Calculated properties

We ran r²SCAN on Nb12IrPt3 (Pmmm) and found that its electronic DOS at the Fermi energy is 1.07 per eV per atom.

When YAg3 (Pm-3n) is calculated with r²SCAN, the electronic DOS at the Fermi energy is 0.052 per eV per atom.

We ran r²SCAN on MnCuZnGa (F-43m) and found that its electronic DOS at the Fermi energy is 0.39 per eV per atom.

We ran r²SCAN on Lu5Sn3O (I4/mcm) and found that its electronic DOS at the Fermi energy is 0.39 per eV per atom.

When CaMgZn (P4/nmm) is calculated with r²SCAN, the electronic DOS at the Fermi energy is 0.56 per eV per atom.

We ran r2SCAN+rVV10 on Y8SiAs3Te4 (R-3m) and found that its electronic DOS at the Fermi energy is 0.34 per eV per atom.

When Ca2Bi3 (Immm) is calculated with r2SCAN+rVV10, the electronic DOS at the Fermi energy is 0.48 per eV per atom.

We ran r²SCAN on LaCu (Pnma) and found that its electronic DOS at the Fermi energy is 0.60 per eV per atom.

We ran r2SCAN+rVV10 on HgCd2In2Br6 (P2/m) and found that its electronic DOS at the Fermi energy is 0.033 per eV per atom.

We ran r²SCAN on BaInGe (P63/mmc) and found that its electronic DOS at the Fermi energy is 0.45 per eV per atom.

When Sc5TiIr6 (Immm) is calculated with r²SCAN, the electronic DOS at the Fermi energy is 0.59 per eV per atom.

When YbRhGe (Pnma) is calculated with r²SCAN, the electronic DOS at the Fermi energy is 1.06 per eV per atom.

When MnPdRhS4 (Imma) is calculated with r²SCAN, the electronic DOS at the Fermi energy is 0.52 per eV per atom.

We ran r²SCAN on YFe4B4 (P4_2/n) and found that its electronic DOS at the Fermi energy is 0.39 per eV per atom.

We ran r²SCAN on Hf2Ta3Ru (P6_3/mmc) and found that its electronic DOS at the Fermi energy is 0.39 per eV per atom.

We ran r2SCAN+rVV10 on BaGaBi3 (Pmn2_1) and found that its electronic DOS at the Fermi energy is 0.51 per eV per atom.

We ran r²SCAN on BaMg2In2 (P4/nmm) and found that its electronic DOS at the Fermi energy is 0.53 per eV per atom.

When Ba3NiC4 (C2/m) is calculated with r²SCAN, the electronic DOS at the Fermi energy is 0.42 per eV per atom.

When Bi3AuSe2 (P-3m1) is calculated with r2SCAN+rVV10, the electronic DOS at the Fermi energy is 0.40 per eV per atom.

When La2IrSn (Cmcm) is calculated with r²SCAN, the electronic DOS at the Fermi energy is 0.50 per eV per atom.

When ZrIr (Cmcm) is calculated with r²SCAN, the electronic DOS at the Fermi energy is 0.64 per eV per atom.

When CrMn2C (P2_1/m) is calculated with r²SCAN, the electronic DOS at the Fermi energy is 0.30 per eV per atom.

When LaCoB (P4/nmm) is calculated with r2SCAN+rVV10, the electronic DOS at the Fermi energy is 0.51 per eV per atom.

When Ni8In2P (P4/mmm) is calculated with r²SCAN, the electronic DOS at the Fermi energy is 0.52 per eV per atom.

We ran r²SCAN on In6Ga (C2/m) and found that its electronic DOS at the Fermi energy is 0.46 per eV per atom.

When Pd8AgZn2 (C2/m) is calculated with r²SCAN, the electronic DOS at the Fermi energy is 0.61 per eV per atom.

When Ba3Au4Sb4 (C2/m) is calculated with r2SCAN+rVV10, the electronic DOS at the Fermi energy is 0.18 per eV per atom.

When Ba3YIr2O9 (P-3m1) is calculated with r²SCAN, the electronic DOS at the Fermi energy is 0.21 per eV per atom.

When Ca3MgAu2 (Immm) is calculated with r²SCAN, the electronic DOS at the Fermi energy is 0.56 per eV per atom.

We ran r²SCAN on Sr2RhPdZn (Imm2) and found that its electronic DOS at the Fermi energy is 0.36 per eV per atom.

When Y2V4Al3N3 (C2/c) is calculated with r²SCAN, the electronic DOS at the Fermi energy is 0.45 per eV per atom.

We ran r²SCAN on MgAg9Al2 (P4/mmm) and found that its electronic DOS at the Fermi energy is 0.27 per eV per atom.